Computed values

When double perovskite Ba2YbNbO6 is calculated with r2SCAN, the absolute value of eQV_zz/h at the niobium nucleus is 2.27 MHz, the highest nuclear quadrupole resonance frequency of niobium is 0.379 MHz, the electric field gradient (EFG) Vzz at oxygen nuclei is -0.63 ×10²¹ V/m², the quadrupole asymmetry parameter for oxygen is 0.38, the absolute value of eQV_zz/h at the oxygen nucleus is 0.389 MHz and the highest nuclear quadrupole resonance frequency of oxygen is 0.114 MHz.
We ran r²SCAN+U on CaCuO2 in C2/m, #12 and found that its absolute value of eQV_zz/h at the copper nucleus is 48.3 MHz, its highest nuclear quadrupole resonance frequency of copper is 24.5 MHz, its electric field gradient (EFG) Vzz at oxygen nuclei is -4.24 ×10²¹ V/m², its quadrupole asymmetry parameter for oxygen is 0.68, its absolute value of eQV_zz/h at the oxygen nucleus is 2.62 MHz and its highest nuclear quadrupole resonance frequency of oxygen is 0.732 MHz.
When Cu2InRuO6 in C2/c, #15 is calculated with r²SCAN+U, the absolute value of eQV_zz/h at the indium nucleus is 154 MHz, the highest nuclear quadrupole resonance frequency of indium is 25.7 MHz, the electric field gradient (EFG) Vzz at ruthenium nuclei is -6.46 ×10²¹ V/m², the quadrupole asymmetry parameter for ruthenium is 0.96, the absolute value of eQV_zz/h at the ruthenium nucleus is 71.9 MHz and the highest nuclear quadrupole resonance frequency of ruthenium is 19.1 MHz.
When La2Ir3GaAl4 in P-4m2, #115 is calculated with r2SCAN, the absolute value of eQV_zz/h at the gallium nucleus is 22.1 MHz and the highest nuclear quadrupole resonance frequency of gallium is 11.0 MHz.
We ran r2SCAN on Ba2Ag4Ga3Ge in P-4m2, #115 and found that its absolute value of eQV_zz/h at the germanium nucleus is 46.1 MHz and its highest nuclear quadrupole resonance frequency of germanium is 7.68 MHz.
When Ta2Ni3Ga in P6_3/mmc, #194 is calculated with r2SCAN, the absolute value of eQV_zz/h at the nickel nucleus is 4.50 MHz, the highest nuclear quadrupole resonance frequency of nickel is 2.40 MHz, the electric field gradient (EFG) Vzz at gallium nuclei is -1.93 ×10²¹ V/m², the quadrupole asymmetry parameter for gallium is 0.00, the absolute value of eQV_zz/h at the gallium nucleus is 7.97 MHz and the highest nuclear quadrupole resonance frequency of gallium is 3.99 MHz.
We ran r2SCAN on Mn3Ni3As2P in P-62m, #189 and found that its absolute value of eQV_zz/h at the nickel nucleus is 4.43 MHz, its highest nuclear quadrupole resonance frequency of nickel is 2.41 MHz, its electric field gradient (EFG) Vzz at arsenic nuclei is -2.90 ×10²¹ V/m², its quadrupole asymmetry parameter for arsenic is 0.05, its absolute value of eQV_zz/h at the arsenic nucleus is 21.8 MHz and its highest nuclear quadrupole resonance frequency of arsenic is 10.9 MHz.
We ran r2SCAN on La2RuAl3 in R-3m, #166 and found that its absolute value of eQV_zz/h at the ruthenium nucleus is 34.5 MHz, its highest nuclear quadrupole resonance frequency of ruthenium is 10.4 MHz, its electric field gradient (EFG) Vzz at aluminum nuclei is 1.39 ×10²¹ V/m², its quadrupole asymmetry parameter for aluminum is 0.98, its absolute value of eQV_zz/h at the aluminum nucleus is 4.94 MHz and its highest nuclear quadrupole resonance frequency of aluminum is 1.31 MHz.
When BaPdGa in C2/m is calculated with r2SCAN, the absolute value of eQV_zz/h at the palladium nucleus is 163 MHz, the highest nuclear quadrupole resonance frequency of palladium is 48.5 MHz, the electric field gradient (EFG) Vzz at gallium nuclei is 8.40 ×10²¹ V/m², the quadrupole asymmetry parameter for gallium is 0.73, the absolute value of eQV_zz/h at the gallium nucleus is 34.8 MHz and the highest nuclear quadrupole resonance frequency of gallium is 18.8 MHz.
We ran r2SCAN on La3Ge2Cl in Immm, #71 and found that its absolute value of eQV_zz/h at the chlorine nucleus is 1.47 MHz and its highest nuclear quadrupole resonance frequency of chlorine is 0.750 MHz.
When Cs2CoAuI6 in Fmmm, #69 is calculated with r²SCAN+U+rVV10, the absolute value of eQV_zz/h at the cobalt nucleus is 61.9 MHz and the highest nuclear quadrupole resonance frequency of cobalt is 12.8 MHz.
When Sr2ScZrAs4 in P2/m, #10 is calculated with r²SCAN+rVV10, the absolute value of eQV_zz/h at the zirconium nucleus is 5.23 MHz and the highest nuclear quadrupole resonance frequency of zirconium is 1.44 MHz.
When Sc2ZrOs3Si3 in Amm2, #38 is calculated with r2SCAN, the absolute value of eQV_zz/h at the zirconium nucleus is 11.0 MHz and the highest nuclear quadrupole resonance frequency of zirconium is 2.99 MHz.
When Sc2MgS in R-3m, #166 is calculated with r2SCAN, the absolute value of eQV_zz/h at the magnesium nucleus is 8.70 MHz, the highest nuclear quadrupole resonance frequency of magnesium is 2.61 MHz, the electric field gradient (EFG) Vzz at sulfur nuclei is 0.80 ×10²¹ V/m², the quadrupole asymmetry parameter for sulfur is 0.00, the absolute value of eQV_zz/h at the sulfur nucleus is 1.35 MHz and the highest nuclear quadrupole resonance frequency of sulfur is 0.674 MHz.
We ran r2SCAN on Ti6ZnBi in Pm-3 and found that its absolute value of eQV_zz/h at the zinc nucleus is 1.21 MHz and its highest nuclear quadrupole resonance frequency of zinc is 0.363 MHz.
When Ca2SBr2 in R-3m, #166 is calculated with r²SCAN+rVV10, the absolute value of eQV_zz/h at the sulfur nucleus is 1.58 MHz, the highest nuclear quadrupole resonance frequency of sulfur is 0.790 MHz, the electric field gradient (EFG) Vzz at bromine nuclei is -0.199 ×10²¹ V/m², the quadrupole asymmetry parameter for bromine is 0.00, the absolute value of eQV_zz/h at the bromine nucleus is 1.48 MHz and the highest nuclear quadrupole resonance frequency of bromine is 0.742 MHz.
We ran r²SCAN+rVV10 on Rb3AuS2 in R-3c, #167 and found that its absolute value of eQV_zz/h at the sulfur nucleus is 17.2 MHz and its highest nuclear quadrupole resonance frequency of sulfur is 8.62 MHz.
We ran r2SCAN on MnCoB in Pnma and found that its absolute value of eQV_zz/h at the cobalt nucleus is 46.3 MHz, its highest nuclear quadrupole resonance frequency of cobalt is 9.69 MHz, its electric field gradient (EFG) Vzz at boron nuclei is -0.35 ×10²¹ V/m², its quadrupole asymmetry parameter for boron is 0.20, its absolute value of eQV_zz/h at the boron nucleus is 0.346 MHz and its highest nuclear quadrupole resonance frequency of boron is 0.174 MHz.
We ran r²SCAN+rVV10 on C14H15AlBCl4NO2 in P-1 and found that its absolute value of eQV_zz/h at the aluminum nucleus is 1.35 MHz, its highest nuclear quadrupole resonance frequency of aluminum is 0.375 MHz, its electric field gradient (EFG) Vzz at boron nuclei is 2.66 ×10²¹ V/m², its quadrupole asymmetry parameter for boron is 0.81, its absolute value of eQV_zz/h at the boron nucleus is 2.61 MHz and its highest nuclear quadrupole resonance frequency of boron is 1.44 MHz.
We ran r2SCAN on CaLaNi4In2 in Pmm2, #25 and found that its absolute value of eQV_zz/h at the lanthanum nucleus is 21.8 MHz and its highest nuclear quadrupole resonance frequency of lanthanum is 4.21 MHz.
When CsNaPaBr6 in P-31c is calculated with r²SCAN+rVV10, the absolute value of eQV_zz/h at the sodium nucleus is 0.096 MHz, the highest nuclear quadrupole resonance frequency of sodium is 0.048 MHz, the electric field gradient (EFG) Vzz at bromine nuclei is 7.47 ×10²¹ V/m², the quadrupole asymmetry parameter for bromine is 0.41, the absolute value of eQV_zz/h at the bromine nucleus is 55.7 MHz and the highest nuclear quadrupole resonance frequency of bromine is 28.6 MHz.
When TiRuP in P-62m, #189 is calculated with r2SCAN, the absolute value of eQV_zz/h at the ruthenium nucleus is 30.2 MHz and the highest nuclear quadrupole resonance frequency of ruthenium is 8.42 MHz.
When BaCaGa2Si2 in P6_3/mmc, #194 is calculated with r2SCAN, the absolute value of eQV_zz/h at the calcium nucleus is 1.06 MHz, the highest nuclear quadrupole resonance frequency of calcium is 0.226 MHz, the electric field gradient (EFG) Vzz at gallium nuclei is 3.30 ×10²¹ V/m², the quadrupole asymmetry parameter for gallium is 0.00, the absolute value of eQV_zz/h at the gallium nucleus is 13.6 MHz and the highest nuclear quadrupole resonance frequency of gallium is 6.82 MHz.
When CeBi2Cu2O4S2 in I4/mmm, #139 is calculated with r2SCAN, the absolute value of eQV_zz/h at the copper nucleus is 4.37 MHz, the highest nuclear quadrupole resonance frequency of copper is 2.19 MHz, the electric field gradient (EFG) Vzz at oxygen nuclei is -4.76 ×10²¹ V/m², the quadrupole asymmetry parameter for oxygen is 0.92, the absolute value of eQV_zz/h at the oxygen nucleus is 2.95 MHz and the highest nuclear quadrupole resonance frequency of oxygen is 0.791 MHz.
We ran r²SCAN+rVV10 on RbCaYBr6 in P-31c, #163 and found that its absolute value of eQV_zz/h at the calcium nucleus is 0.076 MHz, its highest nuclear quadrupole resonance frequency of calcium is 0.016 MHz, its electric field gradient (EFG) Vzz at yttrium nuclei is -0.61 ×10²¹ V/m², its quadrupole asymmetry parameter for yttrium is 0.00, its electric field gradient (EFG) Vzz at bromine nuclei is -7.18 ×10²¹ V/m² and its quadrupole asymmetry parameter for bromine is 0.89.
When LaB2C2 in I4/mcm is calculated with r2SCAN, the absolute value of eQV_zz/h at the boron nucleus is 1.48 MHz, the highest nuclear quadrupole resonance frequency of boron is 0.745 MHz, the electric field gradient (EFG) Vzz at carbon nuclei is 2.12 ×10²¹ V/m² and the quadrupole asymmetry parameter for carbon is 0.06.
We ran r2SCAN on Ca3Ni4Si4 in I-43m, #217 and found that its absolute value of eQV_zz/h at the nickel nucleus is 0.537 MHz, its highest nuclear quadrupole resonance frequency of nickel is 0.269 MHz, its electric field gradient (EFG) Vzz at silicon nuclei is -4.43 ×10²¹ V/m² and its quadrupole asymmetry parameter for silicon is 0.00.
We ran r2SCAN on Cs3Ge2BO7 in C2/c and found that its absolute value of eQV_zz/h at the boron nucleus is 0.122 MHz and its highest nuclear quadrupole resonance frequency of boron is 0.066 MHz.
We ran r2SCAN on LaCu2Zn in Pnma, #62 and found that its absolute value of eQV_zz/h at the zinc nucleus is 9.65 MHz and its highest nuclear quadrupole resonance frequency of zinc is 2.77 MHz.
We ran r²SCAN+rVV10 on NaCuSnCl6 in P-31c, #163 and found that its absolute value of eQV_zz/h at the copper nucleus is 3.06 MHz, its highest nuclear quadrupole resonance frequency of copper is 1.53 MHz, its electric field gradient (EFG) Vzz at tin nuclei is 0.60 ×10²¹ V/m², its quadrupole asymmetry parameter for tin is 0.00, its electric field gradient (EFG) Vzz at chlorine nuclei is 15.8 ×10²¹ V/m² and its quadrupole asymmetry parameter for chlorine is 0.54.
We ran r2SCAN on SrNi2Si in P63/mmc and found that its absolute value of eQV_zz/h at the nickel nucleus is 17.7 MHz, its highest nuclear quadrupole resonance frequency of nickel is 8.85 MHz, its electric field gradient (EFG) Vzz at silicon nuclei is 5.47 ×10²¹ V/m² and its quadrupole asymmetry parameter for silicon is 0.00.
When NaCoPO4 in P2_1/c, #14 is calculated with r²SCAN+U, the absolute value of eQV_zz/h at the cobalt nucleus is 8.29 MHz, the highest nuclear quadrupole resonance frequency of cobalt is 1.76 MHz, the electric field gradient (EFG) Vzz at phosphorus nuclei is 0.61 ×10²¹ V/m² and the quadrupole asymmetry parameter for phosphorus is 0.27.